K2Ca2IBr5 [Amm2]; DFT (PBEsol); unit cell volume: 653.1 Å³; number of atoms in the cell: 20
NPdZn3 [Pm-3m]; hybrid DFT (HSE06); unit cell volume (5 atoms): 67.94 Å³
O4SnTi [Cc]; SCAN; unit cell volume: 568.6 Å³; number of formula units Z: 4; volume per atom: 23.69 Å³
Ba3Cu4Sb4 [C2/m]; DFT (r2SCAN); unit cell volume (Z = 2): 589.3 Å³; volume per atom: 26.79 Å³
InVO3 [P2/c]; r2SCAN+U; unit cell volume: 229.2 Å³; number of atoms in the cell: 20
Cu2IrO3 [C2/m]; DFT (r2SCAN); unit cell volume (24 atoms): 282.5 Å³
Ca2H3NO6 [P-62m]; DFT (r2SCAN); unit cell volume: 115.7 Å³; number of formula units Z: 1
Co3GeSc4 [P4/mmm]; DFT (PBEsol); unit cell volume (8 atoms): 124.1 Å³; volume per atom: 15.51 Å³